Computed values

Crystal  Symmetry  Method  Result
CaY2Zn2  P4/mbm  r2SCAN  energy width ΔE of the hyperbolic window 0.00 eV; average interband contribution to Im(ε) in the 800–2500 nm range 40
MnGaAl  P42/mmc  r2SCAN  bulk modulus 92 GPa